{"compound": "Ca₂O₆SbSc", "space_group": "No. 146", "method": "r2SCAN, harmonic, at constant volume", "Cv (r2SCAN, harmonic, T = 298 K) [J/(mol K)]": 194}
{"compound": "PrNi2As2", "space_group": "P4/nmm", "method": "r2SCAN, quasi-harmonic to first order, at constant pressure, with the electrons' part, if any", "CP (r²SCAN, T = 300 K) [J/(mol K)]": 123.0}